First-principles data

* Sn3TeSe5 in R3, rhombohedral: rVV10 (remark: doubtful: it relaxed to a cell whose proportions differ from the given one's by over 8%) lowest optical-branch frequency at the BZ center (negative for an imaginary mode) 49.08 cm^-1
* Zr2ReRh in P4/mmm, tetragonal, lattice fixed to that of Zr2FeRh: GGA-PBEsol lowest optical-branch frequency at the BZ center (negative for an imaginary mode) 133.8 cm^-1
* AlB2-type zirconium boride, ε_biax = +1% in the (10-10) plane, all other strains zero: r²SCAN lowest optical-branch frequency at the BZ center (negative for an imaginary mode) 436.6 cm^-1
* Rb2HfBr4I2 in C2/m, monoclinic, [010] axis strained by +2.4%, remaining dimensions unchanged: GGA-PBEsol lowest optical-branch frequency at the BZ center (negative for an imaginary mode) 16.64 cm^-1, average electronic part of the relative permittivity 3.653, mean long-wavelength refractive index 1.911